Computed values

1. Zr4Co4Ge7 (#139): DFT-r2SCAN net moment per formula unit 0.00 μB
2. ReBe8Sn3Si4P16 (#82): DFT-r2SCAN net moment per formula unit 0.00 μB
3. MnHfO3 (#148): r²SCAN+U+rVV10 net moment per formula unit 0.00 μB
4. TiV2Tc2 (P4/mmm): DFT-r2SCAN net moment per formula unit 0.00 μB